Calculated properties

We ran r2SCAN+rVV10 on Pu$_{2}$Cl$_{5}$ in No. 15 and found that its m$_{e}$* is 39.00 m₀. When Ti$_{3}$RuSe$_{6}$ in No. 148 is calculated with HSE06, the max abs(m) in Ti atomic spheres is 0.76 μ_B and the max abs(m) in Ru atomic spheres is 0.11 μ_B. We ran r2SCAN on La$_{8}$Ir$_{4}$Pt in No. 12 and found that its ΔE$_{f}$ is -0.8 eV per atom. We ran r2SCAN on TiCoPdGa in No. 216 and found that its spectral position of the reflectivity minimum is 700 nm and its dip reflectance is 45 %.